Simulation summary

Crystal	Space group	Functional	Result
monoclinic CoIr6Zn	C2/m	DFT-r2SCAN	states at Fermi level with spin-orbit coupling 0.70 per eV per atom; cohesive energy with spin-orbit coupling 5.59 eV/atom
Cu2InSeS2	Cc	DFT-r2SCAN	resistivity times mean free path along worst axis 34.9 ×10⁻¹⁶ Ω m²
orthorhombic GeSn5C2	Pmm2	DFT-HSE06	calculated band gap 0.00 eV
cubic Y7Al	Fm-3m	DFT-r2SCAN	states at the Fermi level 0.69 per eV per atom